DFT results

MACE-MPA-0 (machine-learned potential) gives Mg4SSeTe2 (space group P-42m, tetragonal) a conventional cell volume of 236.5 Å³, a number of formula units Z of 1 and a volume per atom of 29.56 Å³. SevenNet-l3i5+D3(BJ) (machine-learned potential) gives rhombohedral bismuth scandium oxide (space group #160) a unit cell volume (hexagonal axes) of 220.6 Å³ and a number of atoms in the cell of 15. PBEsol gives orthorhombic Rb$_{2}$GeClBr$_{3}$ (space group #71) a volume of the conventional unit cell of 476.0 Å³ and a number of formula units Z of 2. PBE predicts that Mg3Re2B10 (space group Cmmm) has a cell volume V (Z = 2) of 267.3 Å³. r2SCAN predicts that cubic RhAsTe (space group #198) has a cell volume (Z = 4) of 238.8 Å³ and a volume per atom of 19.90 Å³. r2SCAN gives trigonal Ag-Cu-Al compound AgCu$_{2}$Al$_{2}$ (space group #156) a unit cell volume of 75.10 Å³, a number of formula units Z of 1 and a volume per atom of 15.02 Å³. HSE06 gives MgCdZn4Se6 (space group P3m1) a conventional cell volume of 294.8 Å³ and a number of formula units Z of 1. PBE0 gives orthorhombic BaSm$_{2}$ZnO$_{5}$ (barium samarium zinc oxide) (space group #62) a unit cell volume (36 atoms) of 524.9 Å³. CHGNet 0.3.0 (machine-learned potential) predicts that Cs2KAlI6 (space group Fm-3m) has a cell volume V of 1878 Å³, a number of atoms in the cell of 40 and a volume per atom of 46.96 Å³. MACE-MPA-0 (machine-learned potential) predicts that Nb4W2Si3Ge (space group Amm2) has a unit cell volume of 307.2 Å³ and a number of formula units Z of 2. r2SCAN+rVV10 predicts that monoclinic MgIn$_{2}$(P$_{2}$S$_{6}$)$_{2}$ (space group #3) has a cell volume of 420.7 Å³ and a number of formula units Z of 1. PBE gives orthorhombic barium cuprate (space group #63) a volume of the unit cell of 275.1 Å³ and a number of atoms in the cell of 16. PBEsol gives trigonal Hg$_{3}$Zn$_{5}$S$_{6}$Te$_{2}$ (space group #156) a unit cell volume (16 atoms) of 376.9 Å³ and a volume per atom of 23.56 Å³. PET-MAD-S 1.6 (machine-learned potential) gives monoclinic Cd$_{7}$S$_{4}$TeSe$_{2}$ (space group #8) a cell volume V of 771.6 Å³ and a number of formula units Z of 2. PBEsol predicts that hexagonal Zr$_{12}$AlIn$_{5}$N$_{6}$ (zirconium aluminum indium nitride) (space group #189) has a cell volume of 405.5 Å³, a number of atoms in the cell of 24 and a volume per atom of 16.90 Å³. PBEsol predicts that SrZrAs2 (space group R-3m) has a unit-cell volume (hexagonal axes, Z = 3) of 288.9 Å³. HSE06 gives Ba2UCoO6 (space group Fm-3m) a cell volume V (40 atoms) of 580.9 Å³ and a volume per atom of 14.52 Å³. r2SCAN predicts that Rb5Tl2In2I9 (space group P-3m1) has a unit cell volume (18 atoms) of 853.7 Å³. SevenNet-l3i5 (machine-learned potential) predicts that MoAl2 (space group Cmmm) has a unit-cell volume of 183.0 Å³, a number of atoms in the cell of 12 and a volume per atom of 15.25 Å³. PBEsol predicts that rhombohedral MgCoO$_{2}$ (magnesium cobalt oxide) (space group #166) has a cell volume V (hexagonal axes, 12 atoms) of 110.1 Å³ and a volume per atom of 9.172 Å³. PBEsol gives SrScB4C4 (space group P4/m) a unit cell volume (Z = 1) of 102.2 Å³ and a volume per atom of 10.22 Å³. r2SCAN+D4 predicts that monoclinic LiYbW$_{2}$O$_{8}$ (lithium ytterbium tungsten oxide) (space group #13) has a unit cell volume of 283.9 Å³, a number of atoms in the cell of 24 and a volume per atom of 11.83 Å³. PET-MAD-S 1.6 (machine-learned potential) gives tetragonal NaLiZnS$_{2}$ (sodium lithium zinc sulfide) (space group #119) a cell volume V of 187.7 Å³ and a number of atoms in the cell of 10. HSE06 gives ScAlTa2O8 (space group P2/m) a unit cell volume (Z = 1) of 132.8 Å³.